First-principles data

compound; symmetry; method; shear modulus μ [GPa]; elastic modulus [GPa]
La5ZnTe4; I4/m; r²SCAN+rVV10; 28; 73